Simulation summary

r²SCAN with hybrid band edges run on amorphous Al₀.₅Ho₀.₅O₁.₂₉N₀.₁₄ in contact with 4H-SiC (remark: a learned potential made the glass; 4f levels left out) finished: hole tunneling barrier = 1.50 eV
r²SCAN with hybrid band edges run on amorphous Sc₀.₈Al₀.₂O₁.₅ in contact with 4H-SiC (remark: a learned potential made the glass) finished: hole tunneling barrier = 2.122 eV
r²SCAN with HSE06 band edges run on crystalline NiRu on amorphous HfO2 with 2 O/nm² between them (remark: a learned potential made the glass; doubtful) finished: φ_Bp = 2.916 eV
r²SCAN with hybrid band edges run on amorphous B₀.₅Ti₀.₅O₁.₅N₀.₁₇ in contact with 4H-SiC (remark: a learned potential made the glass) finished: hole tunneling barrier = 1.785 eV